{"compound": "monoclinic MoCrC", "space_group": "#14", "method": "r2SCAN", "Mo 4d contribution to N(EF) in states per eV per Mo atom": 0.64, "Cr 3d contribution to N(EF) in states per eV per Cr atom": 1.07, "C 2p contribution to N(EF) in states per eV per C atom": 0.14}
{"compound": "orthorhombic MnFe₆Al₅", "space_group": "#65", "method": "r2SCAN", "Mn 3d contribution to N(EF) in states per eV per Mn atom": 0.61, "Fe 3d contribution to N(EF) in states per eV per Fe atom": 0.88, "Al 3p contribution to N(EF) in states per eV per Al atom": 0.17}
{"compound": "tetragonal Mn₈N", "space_group": "#139", "method": "r2SCAN", "Mn 3d contribution to N(EF) in states per eV per Mn atom": 0.52, "N 2p contribution to N(EF) in states per eV per N atom": 0.073}
{"compound": "orthorhombic Cr₅Rh₆Ir", "space_group": "#71", "method": "r2SCAN", "Cr 3d contribution to N(EF) in states per eV per Cr atom": 0.77, "Rh 4d contribution to N(EF) in states per eV per Rh atom": 0.61, "Ir 5d contribution to N(EF) in states per eV per Ir atom": 0.74}
{"compound": "tetragonal ordered Hf₁.₅Ti₀.₅Cu", "space_group": "#99", "method": "r2SCAN", "Hf 5d contribution to N(EF) in states per eV per Hf atom": 0.38, "Ti 3d contribution to N(EF) in states per eV per Ti atom": 0.53, "Cu 3d contribution to N(EF) in states per eV per Cu atom": 0.060}
{"compound": "monoclinic Bi₉Sb", "space_group": "#8", "method": "r2SCAN+rVV10", "Bi 6s contribution to N(EF) in states per eV per Bi atom": 0.008, "Bi 6p contribution to N(EF) in states per eV per Bi atom": 0.052, "Sb 5s contribution to N(EF) in states per eV per Sb atom": 0.009, "Sb 5p contribution to N(EF) in states per eV per Sb atom": 0.054}
{"compound": "tetragonal Ba₂MgPt₄In₃", "space_group": "#115", "method": "r2SCAN", "Ba 5d contribution to N(EF) in states per eV per Ba atom": 0.46, "Pt 5d contribution to N(EF) in states per eV per Pt atom": 0.25, "In 5s contribution to N(EF) in states per eV per In atom": 0.099, "In 5p contribution to N(EF) in states per eV per In atom": 0.58}
{"compound": "rhombohedral Ni₃Zn₂Ga₂", "space_group": "#166", "method": "r2SCAN", "Ni 3d contribution to N(EF) in states per eV per Ni atom": 0.32, "Zn 3d contribution to N(EF) in states per eV per Zn atom": 0.010, "Ga 4s contribution to N(EF) in states per eV per Ga atom": 0.034, "Ga 4p contribution to N(EF) in states per eV per Ga atom": 0.26}